Computed values

Calculations on InAlSi (F-43m) with PBEsol yield a computed band gap of 0.0 eV.
With PBE, we obtain for Sc<sub>2</sub>Al<sub>3</sub>BN<sub>6</sub> (P3m1, trigonal) a hole mass (harmonic mean over directions) of 1.654 m_e.
With r2SCAN+U, we obtain for Fe2Cr2O9 (C2/m) a density of 2.26 g/cm³.
With the Bethe-Salpeter equation (on r2SCAN's bands), we obtain for HgHCO2 (C2/m) a binding energy of the lowest singlet exciton by the Bethe-Salpeter equation of 1.022 eV, a height of the first bright exciton above the lowest singlet of 74 meV, a separation of the lowest singlet from the first that isn't dark of 74 meV, a total oscillator strength of the first bright exciton of 3.51 per nm³, a best-polarised oscillator strength of the first bright exciton of 10.5 per nm³ and a height of the lowest singlet exciton above the lowest triplet of 447.0 meV.
Calculations on LiNbO<sub>3</sub> (P6<sub>3</sub>, hexagonal) with PBE0@PBE yield a computed band gap of 5.8 eV. Experiment gives LiNbO3 (R3c) an optical gap of 3.79 eV.
Calculations on CaU<sub>2</sub>N<sub>4</sub> (R-3m, rhombohedral) with r2SCAN yield a largest atomic moment of 0.89 μB, a magnetisation of 0.00 T and a lead of parallel spins over the best other order of -7 meV per magnetic atom.
Calculations on FeTiO3 (R3c) with r2SCAN+rVV10 yield a largest atomic moment of 3.40 μB and a magnetisation of 0.00 T. In the lab, FeTiO3 (R-3) shows an ordered moment of 4 μB (for Fe, approximate, neutron diffraction).
With PBEsol, we obtain for ScAlN<sub>2</sub> (P-4m2, tetragonal) (under biaxial strain of +1% in the (001) plane) an elastic constant C33 of 205.7 GPa, an elastic constant C44 of 74.94 GPa, an energy relative to the unstrained cell of 1.239 meV/atom, a mean in-plane stress, positive in tension of 1.644 GPa, a Poisson's ratio (Hill average) of 0.340 and a longitudinal speed of sound in a polycrystal of 8.525 km/s.